Simulation summary

AlFePt2 (Pmmm, no. 47) by r2SCAN meta-GGA => mean Bader charge (Pt) -1.43 e, mean Bader charge (Fe) 0.75 e, mean Bader charge (Al) 2.10 e
HoCaKBr6 (P-31c, no. 163) by r2SCAN+rVV10 => mean Bader charge (K) 0.86 e, mean Bader charge (Ca) 1.56 e, mean Bader charge (Ho) 2.04 e, mean Bader charge (Br) -0.74 e
Fe3Sr2O3S2 (Pbam, no. 55) by r2SCAN meta-GGA => mean Bader charge (Sr) 1.55 e, mean Bader charge (Fe) 1.23 e, mean Bader charge (O) -1.38 e, mean Bader charge (S) -1.31 e
Ga2ZnPt2Sr (P-3m1, no. 164) by r2SCAN meta-GGA => mean Bader charge (Sr) 1.44 e, mean Bader charge (Pt) -1.35 e, mean Bader charge (Zn) 0.49 e, mean Bader charge (Ga) 0.38 e
Ti4Nb2Ge3C3 (C2/c) by r2SCAN meta-GGA => mean Bader charge (Ti) 1.52 e, mean Bader charge (Nb) 1.38 e, mean Bader charge (Ge) -0.98 e, mean Bader charge (C) -1.97 e
Hg3Y (P6_3/mmc, no. 194) by r2SCAN meta-GGA => mean Bader charge (Y) 1.73 e, mean Bader charge (Hg) -0.58 e
ZnMgF4 (Pnc2, no. 30) by r2SCAN meta-GGA => mean Bader charge (Mg) 1.80 e, mean Bader charge (Zn) 1.53 e, mean Bader charge (F) -0.83 e
C6H4CuN6O2 (P2_1/m, no. 11) by r2SCAN+rVV10 => mean Bader charge (Cu) 1.18 e, mean Bader charge (C) 0.85 e, mean Bader charge (O) -1.23 e, mean Bader charge (N) -0.73 e, mean Bader charge (H) 0.15 e
CrAcBaO4 (I4mm, no. 107) by r2SCAN+U => mean Bader charge (Ba) 1.52 e, mean Bader charge (Cr) 1.83 e, mean Bader charge (Ac) 2.22 e, mean Bader charge (O) -1.39 e
GaPbTeO6 (P-31c, no. 163) by r2SCAN meta-GGA => mean Bader charge (Pb) 1.82 e, mean Bader charge (Ga) 2.02 e, mean Bader charge (Te) 3.40 e, mean Bader charge (O) -1.21 e
Bi4Nb2O11 (P-1) by r2SCAN meta-GGA => mean Bader charge (Bi) 1.98 e, mean Bader charge (Nb) 2.88 e, mean Bader charge (O) -1.24 e
C12H18N2O4 (P-1, no. 2) by r2SCAN+rVV10 => mean Bader charge (C) 0.41 e, mean Bader charge (H) 0.12 e, mean Bader charge (O) -1.25 e, mean Bader charge (N) -1.09 e